Calculated properties

At the r2SCAN with spin–orbit coupling level, Ba2Cu2ThTe5 (C2/m) shows a spin-orbit splitting energy Δ0 of the valence band of 0.47 eV, an energy separation of the spin-split valence bands of 0.00 meV, a valence-band spin-splitting coefficient α of 0.00 eV Å, a SOC-induced conduction-band spin splitting of 0.00 meV and a CB spin-splitting coefficient α of 0.00 eV Å. At the r2SCAN with spin–orbit coupling level, orthorhombic lithium thioindate shows a spin-orbit splitting energy Δ0 of the valence band of 0.077 eV, an energy separation of the spin-split valence bands of 0.00 meV, a valence-band spin-splitting coefficient α of 0.09 eV Å and a SOC-induced conduction-band spin splitting of 0.00 meV.